Task: estimate the r²SCAN result for the (001) surface of monoclinic AgV3O8 (P2_1/m, no. 11) (O termination above V and, on the other side, Ag termination above O).
Answer: average surface energy 0.54 J/m^2 and average isotropic surface stress (positive = tensile) -0.4 N/m

Q: What does r2SCAN+rVV10 give for the (010) surface of monoclinic Cs(NH3)OH (P2_1/c, no. 14) (H termination above N and, on the other side, H termination above NH)?
A: The average surface energy is 0.29 J/m^2 and the average isotropic surface stress (positive = tensile) is 0.2 N/m.

Q: What does r²SCAN give for the (0001) surface of rhombohedral vanadium aluminum carbide (V2AlC) (R3m, no. 160) (V termination above C and, on the other side, Al termination above V)?
A: The average surface energy is 2.44 J/m^2 and the average isotropic surface stress (positive = tensile) is 1.0 N/m.

Q: What does r2SCAN+rVV10 give for the (110) surface of cubic In4Sb3As (P-43m, no. 215) (InSb2 termination above In and, on the other side, In2SbAs termination above In2Sb2)?
A: The average surface energy is 0.57 J/m^2 and the average isotropic surface stress (positive = tensile) is 0.4 N/m.

Task: estimate the r²SCAN result for the (11-20) surface of hexagonal Co2Ta9S6 (P-62m, no. 189) (S (out of Ta2S) termination above 2 Ta and Ta and, on the other side, 2 S termination above 2 Ta (out of Ta2S) and S).
Answer: average surface energy 1.38 J/m^2 and average isotropic surface stress (positive = tensile) -0.7 N/m

Q: What does r²SCAN give for the (110) surface of orthorhombic Ba2Sb2O7 (Imma, no. 74) (half a plane of O termination above O and 2 O)?
A: The average surface energy is 0.79 J/m^2, the occupied surface-state level above the bulk VBM is 0.68 eV and the average isotropic surface stress (positive = tensile) is 0.8 N/m.

Q: What does r²SCAN give for the (110) surface of antiperovskite Sc3InC (Pm-3m, no. 221) (2 Sc termination above ScInC and, on the other side, ScInC termination above 2 Sc)?
A: The average surface energy is 2.23 J/m^2 and the average isotropic surface stress (positive = tensile) is 0.8 N/m.

Task: estimate the r²SCAN result for the (100) surface of monoclinic Mn3CoB4 (Pm, no. 6) (half a plane of MnB termination above MnB and MnB and, on the other side, half a plane of MnB termination above CoB).
Answer: average surface energy 2.79 J/m^2 and average isotropic surface stress (positive = tensile) 1.4 N/m

Task: estimate the r2SCAN+rVV10 result for the (110) surface of orthorhombic InAl4Sb5 (Imm2, no. 44) (In termination above Sb and, on the other side, Sb termination above Al, Sb, Al, Sb and Al).
Answer: average surface energy 0.88 J/m^2 and average isotropic surface stress (positive = tensile) 1.3 N/m

Q: What does r²SCAN give for the (001) surface of Sr2CaSn5 (Cmcm) (ending in half a plane of Sn over 2 Sr and, on the other side, ending in half a plane of Sn over CaSn3)?
A: The average surface energy is 0.63 J/m^2 and the average isotropic surface stress (positive = tensile) is 0.6 N/m.

Q: What does r²SCAN give for the (001) surface of monoclinic Ca3YTi4O12 (Pm, no. 6) (2 O termination above Ca, O, 2 Ti and O)?
A: The average surface energy is 1.29 J/m^2 and the average isotropic surface stress (positive = tensile) is 0.4 N/m.

Q: What does r²SCAN give for the (112) surface of tetragonal LaAu3Si (I4mm, no. 107) (Au termination above LaAu2 and, on the other side, Si termination above LaAu2)?
A: The average surface energy is 0.94 J/m^2 and the average isotropic surface stress (positive = tensile) is 1.3 N/m.

Q: What does r²SCAN give for the (110) surface of cubic Y3ScO6 (Ia-3, no. 206) (YO3 termination above 2 Y and, on the other side, YO2 termination above Sc2O2)?
A: The average surface energy is 1.31 J/m^2, the occupied surface-state level above the bulk VBM is 0.39 eV, the energy separation of unfilled surface states below the conduction-band bottom is 0.68 eV and the average isotropic surface stress (positive = tensile) is 0.4 N/m.

Q: What does r²SCAN give for the (210) surface of CuTe2 (Pa-3) (ending in half a plane of Te over Cu, 2 Te and Cu)?
A: The average surface energy is 0.26 J/m^2 and the average isotropic surface stress (positive = tensile) is 0.8 N/m.

Q: What does r2SCAN+U give for the (10-10) surface of trigonal BaCaFe4O8 (P-31m, no. 162) (BaCaO2 termination above Fe2O3 and, on the other side, Fe2O3 termination above Fe2O3)?
A: The average surface energy is 1.29 J/m^2, the occupied surface-state level above the bulk VBM is 0.89 eV, the energy separation of unfilled surface states below the conduction-band bottom is 0.52 eV and the average isotropic surface stress (positive = tensile) is 0.4 N/m.

Task: estimate the r²SCAN result for the (0001) surface of trigonal MnCoGe (P3m1, no. 156) (Ge termination above Co, Mn and Ge and, on the other side, Mn termination above Co).
Answer: average surface energy 1.42 J/m^2 and average isotropic surface stress (positive = tensile) 1.3 N/m

Task: estimate the r²SCAN result for the (11-20) surface of LaMgPd (P-62m) (ending in 2 Mg over 3 Pd and, on the other side, ending in Mg over 2 La).
Answer: average surface energy 0.92 J/m^2 and average isotropic surface stress (positive = tensile) 0.9 N/m